Computed values

| compound | space group | case | theory | remark | theoretical band gap [eV] |
|---|---|---|---|---|---|
| CdBiSb | P3m1 | (11-20)-oriented surface, 10.6 Å thin film | DFT-HSE06 | - | 0.00 |
| Ti₄C₂SbP | P-6m2 | (11-20)-oriented surface, 6.3 Å thin film | DFT-HSE06 | - | 0.00 |
| SrTaP₂O₈ | C2/m | - | DFT-HSE06 | - | 0.00 |
| C₁₂H₁₄N₄O₆Zn | P-1 | - | rVV10 | - | 2.39 |
| Cd₂Mg₂HgZnS₆ | Cm | - | LC-ωPBE | - | 7.57 |
| Hf3Ti2Al3 | P63/mcm | - | DFT-r2SCAN | - | 0.00 |
| RbGaSbH | P3m1 | - | DFT-HSE06 | - | 1.44 |
| Nd₃NS₃ | Pnma | - | DFT-r2SCAN | 4f levels left out | 1.52 |